Simulation summary

- NbFeGa [P-62m]: r²SCAN + SOC magnetic anisotropy energy density -0.40 MJ/m³, magnetic anisotropy energy (MAE) -0.11 meV per magnetic atom